Computed values

monoclinic barium strontium rhodium oxide BaSr2RhO6 (#14)
functional: DFT (r2SCAN)
magnitude of the Sr quadrupole coupling constant: 45.4 MHz
max. NQR freq. (Sr): 6.93 MHz
EFG Vzz (Rh): 2.02 ×10²¹ V/m²
ηQ(Rh): 0.75

monoclinic As2Ba2Ga2P (#12)
functional: r²SCAN+rVV10
magnitude of the Ga quadrupole coupling constant: 9.99 MHz
max. NQR freq. (Ga): 5.00 MHz
EFG Vzz (As): 13.2 ×10²¹ V/m²
ηQ(As): 0.82
magnitude of the As quadrupole coupling constant: 99.5 MHz
max. NQR freq. (As): 55.0 MHz

SrHAt (P4/nmm)
functional: r²SCAN+rVV10
magnitude of the H quadrupole coupling constant: 0.0046 MHz
max. NQR freq. (H): 0.0034 MHz
EFG Vzz (At): 0.092 ×10²¹ V/m²
ηQ(At): 0.00

ZrNi2Ir (Pmmn)
functional: DFT (r2SCAN)
magnitude of the Ni quadrupole coupling constant: 4.75 MHz
max. NQR freq. (Ni): 2.39 MHz